Simulation summary

| formula | symmetry | theory | result |
|---|---|---|---|
| tetragonal NiPd₁₂Pt₃ | #123 | r²SCAN | magnitude of ms(Ni) with SOC 1.14 μ_B; magnitude of ms(Pt) with SOC 0.27 μ_B; net spin moment μS from a spin-orbit calculation 5.20 μB per formula unit |
| Ti2NbBi | P4/mmm | r²SCAN | titanium electric field gradient (Vzz) -2.21 ×10²¹ V/m²; titanium electric field gradient (EFG) asymmetry parameter 0.00; modulus of the titanium nuclear quadrupole coupling e²Qq/h 13.2 MHz; frequency of the uppermost Ti NQR line 2.82 MHz; niobium electric field gradient (Vzz) 13.1 ×10²¹ V/m²; niobium electric field gradient (EFG) asymmetry parameter 0.00 |